We ran r2SCAN on trigonal Ti3Hf2N4 (P-3m1) and found that its Hf-5d N(EF) per eV per Hf atom is 0.25, its Ti-3d N(EF) per eV per Ti atom is 0.79 and its N-2p N(EF) per eV per N atom is 0.090. We ran r2SCAN on HfNbNi6 (P-6m2) and found that its Hf-5d N(EF) per eV per Hf atom is 0.29, its Nb-4d N(EF) per eV per Nb atom is 0.94 and its Ni-3d N(EF) per eV per Ni atom is 0.39.